Calculated properties

Pd4PtCu7 (space group P-3m1) by r2SCAN => Pd 4d electron count per atom (filled states) 9.4, occupied Pd 4d band center relative to the Fermi level -2.89 eV, Pt 5d electron count per atom (filled states) 9.1, occupied Pt 5d band center relative to the Fermi level -3.62 eV, Cu 3d electron count per atom (filled states) 9.8, occupied Cu 3d band center relative to the Fermi level -2.48 eV
TiMnSb2 (space group P-3m1) by PBEsol+DMFT => largest lasting magnetic moment of any d shell in the paramagnetic regime 3.496 Bohr magnetons, largest instantaneous d-shell magnetic moment 3.648 Bohr magnetons
UHg2Tl2I6 (space group C2/m) by HSE06 => calculated band gap E_g 1.69 eV
Nb2CoBaO8 (space group P-1) by r2SCAN+U => Pugh's ratio B/G 1.46, longitudinal sound velocity 4.27 km s⁻¹, transverse sound velocity 2.56 km s⁻¹, average acoustic velocity 2.83 km s⁻¹, Debye temperature T_D 344 K, minimum lattice thermal conductivity 0.87 W m⁻¹ K⁻¹